Calculated properties

L10 NiAu by MS2 -> total spin moment 0.80 μB per formula unit
cubic Si₃C₄P (P4̄3m, no. 215) by GGA-PBEsol -> total spin moment 0.00 μB per formula unit
Fe2NiPd (Cmmm) by HSE (remark: another spin order may be lower) -> total spin moment 7.45 μB per formula unit
orthorhombic Zr₄CN (Imma, no. 74) by r²SCAN -> total spin moment 0.44 μB per formula unit
Mg2NbN3 (C2/m) by r²SCAN -> total spin moment 0.00 μB per formula unit
rhombohedral Re₃MnLiO₁₂ (R3, no. 146) by r2SCAN+U -> total spin moment 0.00 μB per formula unit
orthorhombic MoNiCa₄O₈ (Cmmm, no. 65) by r²SCAN -> total spin moment 0.00 μB per formula unit
triclinic TiS₃C₂N₂ (P1, no. 1) by r2SCAN+rVV10 -> total spin moment 0.00 μB per formula unit